Ba2GaTaO6 (Fm-3m); MS1; unit-cell volume 529.2 Å³; number of formula units Z 4; volume per atom 13.23 Å³
CdZnSe₂ (#160); PBE; unit-cell volume (hexagonal axes) 318.8 Å³; number of formula units Z 3
C₃BrN (#11); PBEsol+D3; volume of the conventional unit cell 169.9 Å³; number of formula units Z 2
VI2 (Pnma); PBE+D3; cell volume V 355.7 Å³; number of formula units Z 4
LaPd₆Sb (#123); PET-MAD-S 1.6 (machine-learned potential); volume of the unit cell (Z = 1) 139.4 Å³
Cu2ScInS3Te (P1); PET-OMat-S (machine-learned potential); cell volume V (Z = 1) 185.1 Å³
Fe₂Pt₃Pd₃ (#99); EAM (force field); cell volume V (Z = 1) 111.1 Å³
Cu₆Sn (#166); r2SCAN; cell volume V (hexagonal axes) 272.4 Å³; number of formula units Z 3
Pd₂Ge (#194); r2SCAN; conventional cell volume 89.81 Å³; number of atoms in the cell 6
TaTcIrAl (#129); MS1; volume of the unit cell (Z = 2) 117.6 Å³; volume per atom 14.70 Å³
Ge₃MoN₄ (#2); r2SCAN; unit cell volume (Z = 8) 900.5 Å³
Nb₂W₃Mo₄ (#164); r2SCAN+SOC; cell volume V 145.6 Å³; number of formula units Z 1
Ru₄Co₂PtNi (#38); r2SCAN; volume of the conventional unit cell (Z = 2) 205.6 Å³
MgCd₂ZnTe₄ (#8); MACE-MPA-0+D3(BJ) (machine-learned potential); cell volume 527.9 Å³; number of atoms in the cell 16
Mn4PdCu (P4/mmm); r2SCAN; unit cell volume (6 atoms) 84.42 Å³
NbC (#187); PBE+SOC; unit-cell volume (Z = 1) 23.60 Å³